Calculated properties

DFT-r2SCAN predicts that ordered AgIn$_{0.5}$Ga$_{0.5}$TeSe (No. 5) has a magnetization M of 0.00 μ_B/atom.

DFT-r2SCAN gives K$_{2}$MnAs$_{2}$ (No. 72) a magnetization M of 0.60 μ_B/atom.

DFT-r2SCAN predicts that tetragonal Fe$_{3}$B (No. 82) has a magnetization M of 1.82 μ_B/atom.

DFT-r2SCAN gives La$_{2}$Co$_{5}$B$_{4}$ (No. 69) a magnetization M of 0.06 μ_B/atom.